Simulation summary

calcium palladium silicide Ca2Pd2Si (Fdd2, #43), (010) surface plane, terminated by half a plane of Ca over Si and, on the other side, terminated by half a plane of Ca over 2 Pd
functional: r2SCAN meta-GGA
mean surface energy: 1.17 J/m²
mean tensile surface stress averaged over directions: 1.1 N/m

intermetallic CaLa3Au2(001) (Pmc21, #26), terminated by La over Ca and, on the other side, terminated by La over 2 Au, La and Ca
functional: r2SCAN meta-GGA
mean surface energy: 0.86 J/m²
mean tensile surface stress averaged over directions: 1.1 N/m

iridium germanide Ir3Ge7 (Im-3m, #229), (110) surface plane, terminated by IrGe over Ge and, on the other side, terminated by Ge over IrGe2
functional: r2SCAN meta-GGA
mean surface energy: 1.25 J/m²
mean tensile surface stress averaged over directions: 0.8 N/m

intermetallic CoRu7(10-11) (P-6m2, #187), terminated by CoRu over 2 Ru and, on the other side, terminated by 2 Ru over 2 Ru and 2 Ru
functional: r2SCAN meta-GGA
mean surface energy: 3.13 J/m²
mean tensile surface stress averaged over directions: 3.3 N/m

Na2O2 (P-62m), (11-20) surface, ending in Na over 2 Na and 6 O and, on the other side, ending in 2 Na over Na and 6 O
functional: r2SCAN meta-GGA
mean surface energy: 0.63 J/m²
filled surface states above valence top: 0.14 eV
mean tensile surface stress averaged over directions: 0.3 N/m

Ni2ZrSn (Fm-3m), (100) surface, ending in 2 Ni over ZrSn and, on the other side, ending in ZrSn over 2 Ni
functional: r2SCAN meta-GGA
mean surface energy: 1.91 J/m²
mean tensile surface stress averaged over directions: 1.8 N/m

C24H24Cl6Cu2N4O8(010) (P-1, #2), terminated by 2 N (out of N2Cl) over half a plane of H, C2H (out of C3OH), H, C, C, H (out of HCl), C, C (out of CH), 2 H (out of CH2), CH, C (out of CH), CH (out of CH2) and CH and, on the other side, terminated by H (out of CH2) over H (out of CH), C (out of CH2), H (out of CH), Cl (out of HCl), CO (out of C3OH), half a plane of H, Cl (out of N2Cl) and C
functional: r²SCAN+rVV10
mean surface energy: 0.18 J/m²
mean tensile surface stress averaged over directions: 0.0 N/m

GdCu2O4 (C2/c), (11-1) surface, ending in O over O and 3 Cu and, on the other side, ending in O over GdO
functional: r2SCAN meta-GGA
mean surface energy: 1.52 J/m²
mean tensile surface stress averaged over directions: 0.8 N/m

SrBi2SnS6 (R3), (10-11) surface, ending in half a plane of S over Sn and, on the other side, ending in half a plane of S over Bi, S and S
functional: r²SCAN+rVV10
mean surface energy: 0.62 J/m²
mean tensile surface stress averaged over directions: 0.2 N/m

intermetallic ZrMn4Al(100) (F-43m, #216), terminated by Zr over 2 Mn and, on the other side, terminated by 2 Mn over Al
functional: r2SCAN meta-GGA
mean surface energy: 2.03 J/m²
mean tensile surface stress averaged over directions: 0.0 N/m

intermetallic CaScMg6(10-11) (P-6m2, #187), terminated by 2 Mg over 2 Mg and ScMg and, on the other side, terminated by CaMg over ScMg
functional: r2SCAN meta-GGA
mean surface energy: 0.87 J/m²
mean tensile surface stress averaged over directions: 0.8 N/m

mercury beryllium sulfide HgBeS2 (Pna21, #33), (110) surface plane, terminated by HgS over HgS and, on the other side, terminated by Hg over S
functional: r2SCAN meta-GGA
mean surface energy: 0.35 J/m²
mean tensile surface stress averaged over directions: 0.1 N/m